DFT results

## cubic Cd3HgTe4 (#215), interstitial H atom, at the chemical potential limit most favorable to the defect
r²SCAN+rVV10 with HSE06 band edges results
remark: further charges may be stable
formation energy for EF in the middle of the band gap: 1.64 eV

## rhombohedral YRbO2 (#166), vacant Y site, at the chemical potential limit most favorable to the defect
r²SCAN with HSE06 band edges results
formation energy for EF in the middle of the band gap: 1.61 eV

## triclinic TeSe (#1), I substituting for Se, Wyckoff site 1a, (x, y, z) = (0.5, 0.23, 0.68), atomic chemical potentials minimizing the defect formation energy
r²SCAN+rVV10 with HSE06 band edges results
formation energy for EF in the middle of the band gap: 1.54 eV

## AgCdInS3 (Cm), Sn on In's site, in the growth that favours it most
r²SCAN+rVV10 with HSE06 band edges results
remark: further charges may be stable
formation energy for EF in the middle of the band gap: 0.48 eV

## tetragonal In2TeSe4 (#87), Ni substituting for Te, at the chemical potential limit most favorable to the defect
r²SCAN+rVV10 with HSE06 band edges results
remark: further charges may be stable
formation energy for EF in the middle of the band gap: 1.01 eV

## triclinic SnZnCu2SeS3 (#1), interstitial H atom, at the chemical potential limit most favorable to the defect
r²SCAN with HSE06 band edges results
formation energy for EF in the middle of the band gap: 1.50 eV

## cubic Zn3CdS4 (#215), antisite S on the Zn sublattice, at the chemical potential limit most favorable to the defect
r²SCAN with HSE06 band edges results
formation energy for EF in the middle of the band gap: 2.02 eV

## AgScSe2 (P-3m1), Ni on Sc's site, in the growth that favours it most
r²SCAN with HSE06 band edges results
formation energy for EF in the middle of the band gap: 0.46 eV

## wurtzite GaAs (P63mc), V on Ga's site, in the growth that favours it most
r²SCAN with HSE06 band edges results
formation energy for EF in the middle of the band gap: 1.22 eV

## 8H-ZnS, F substituting for S, 2b site (1/3, 2/3, 0.84), under the growth conditions most favorable for the defect
r²SCAN with HSE06 band edges results
remark: further charges may be stable
formation energy for EF in the middle of the band gap: 1.00 eV

## rhombohedral ZnCd4Se5 (#160), In substituting for Cd, Wyckoff site 3a, (x, y, z) = (0, 0, 0.4), atomic chemical potentials minimizing the defect formation energy
r²SCAN+rVV10 with HSE06 band edges results
formation energy for EF in the middle of the band gap: -0.43 eV

## tetragonal In3AgP2Se2 (#115), interstitial H atom, at the chemical potential limit most favorable to the defect
r²SCAN+rVV10 with HSE06 band edges results
formation energy for EF in the middle of the band gap: 1.25 eV

## monoclinic Bi2Si2O7 (#12), Al substituting for Si, at the chemical potential limit most favorable to the defect
r²SCAN with HSE06 band edges results
remark: further charges may be stable
formation energy for EF in the middle of the band gap: -0.04 eV

## Mg2OSe (Pmmn), O on Se's site, in the growth that favours it most
r²SCAN with HSE06 band edges results
formation energy for EF in the middle of the band gap: 1.98 eV

## Ge4TeSe3 (R3m), interstitial H, in the growth that favours it most
r²SCAN+rVV10 with HSE06 band edges results
remark: further charges may be stable
formation energy for EF in the middle of the band gap: 1.48 eV

## orthorhombic In2AuCuS4 (#42), vacant Au site, at the chemical potential limit most favorable to the defect
r²SCAN with HSE06 band edges results
formation energy for EF in the middle of the band gap: 0.06 eV

## orthorhombic Li4CaB10O20H4 (#30), Si substituting for B, 2b position, fractional coordinates 0.5, 0, 0.97, optimal growth conditions for forming the defect
r²SCAN with HSE06 band edges results
formation energy for EF in the middle of the band gap: 1.41 eV

## cubic Al3GaAs4 (#215), As self-interstitial, at the chemical potential limit most favorable to the defect
r²SCAN with HSE06 band edges results
remark: further charges may be stable
formation energy for EF in the middle of the band gap: 3.41 eV

## CsNaTe (P4/nmm), interstitial Te, in the growth that favours it most
r²SCAN+rVV10 with HSE06 band edges results
remark: further charges may be stable
formation energy for EF in the middle of the band gap: 1.14 eV

## orthorhombic SnAg2TeSe2 (#36), vanadium substituting for Sn, at the chemical potential limit most favorable to the defect
r²SCAN+rVV10 with HSE06 band edges results
formation energy for EF in the middle of the band gap: 0.73 eV

## orthorhombic SnZnBaS4 (#43), vacant S site, 16b position, fractional coordinates 0.13, 0.46, 0.88, optimal growth conditions for forming the defect
r²SCAN+rVV10 with HSE06 band edges results
remark: further charges may be stable
formation energy for EF in the middle of the band gap: 1.08 eV

## rhombohedral Pt2RbS3 (#166), P substituting for S, at the chemical potential limit most favorable to the defect
r²SCAN with HSE06 band edges results
formation energy for EF in the middle of the band gap: 1.18 eV

## InGa7As8 (F-43m), Si on Ga's site, site 24g at 0.0 0.25 0.25, in the growth that favours it most
r²SCAN with HSE06 band edges results
remark: further charges may be stable
formation energy for EF in the middle of the band gap: 0.25 eV

## tetragonal AlGa2Sb3 (#119), vacant Ga site, at the chemical potential limit most favorable to the defect
r²SCAN+rVV10 with HSE06 band edges results
formation energy for EF in the middle of the band gap: 1.63 eV

## antiperovskite SnSr3O, Nd substituting for Sr, at the chemical potential limit most favorable to the defect
r²SCAN+rVV10 with HSE06 band edges results
formation energy for EF in the middle of the band gap: 0.13 eV

## rhombohedral Cd4MgS5 (#160), Li substituting for Cd, Wyckoff site 3a, (x, y, z) = (0, 0, 0.8), atomic chemical potentials minimizing the defect formation energy
r²SCAN+rVV10 with HSE06 band edges results
formation energy for EF in the middle of the band gap: 0.34 eV

## tetragonal Ga2SiSe (#122), vacant Si site, at the chemical potential limit most favorable to the defect
r²SCAN with HSE06 band edges results
remark: further charges may be stable
formation energy for EF in the middle of the band gap: 1.77 eV

## rhombohedral InBr3 (#148), Dy substituting for In, at the chemical potential limit most favorable to the defect
r²SCAN+rVV10 with HSE06 band edges results
formation energy for EF in the middle of the band gap: 0.11 eV

## orthorhombic Zn4CdSe4S (#44), F substituting for S, at the chemical potential limit most favorable to the defect
r²SCAN with HSE06 band edges results
formation energy for EF in the middle of the band gap: 0.61 eV

## orthorhombic MgBa4Si2N6 (#70), Al substituting for Si, at the chemical potential limit most favorable to the defect
r²SCAN with HSE06 band edges results
remark: further charges may be stable
formation energy for EF in the middle of the band gap: 0.55 eV

## tetragonal Sn2HgMgP4 (#82), La substituting for Hg, at the chemical potential limit most favorable to the defect
r²SCAN+rVV10 with HSE06 band edges results
formation energy for EF in the middle of the band gap: 1.36 eV

## chalcopyrite CdSnAs2 (I-42d), Cd vacancy, in the growth that favours it most
r²SCAN+rVV10 with HSE06 band edges results
formation energy for EF in the middle of the band gap: 1.80 eV